{"compound": "barium palladium indium arsenide Ba2Pd4InAs3", "space_group": "P-4m2, no. 115", "method": "DFT-r2SCAN", "barium electric field gradient (Vzz) [×10²¹ V/m²]": 2.46, "EFG asymmetry parameter η at the Ba site": 0.67, "Ba quadrupolar coupling magnitude [MHz]": 14.1, "maximum barium nuclear quadrupole resonance (NQR) frequency [MHz]": 7.54, "indium electric field gradient (Vzz) [×10²¹ V/m²]": -5.70, "EFG asymmetry parameter η at the In site": 0.00}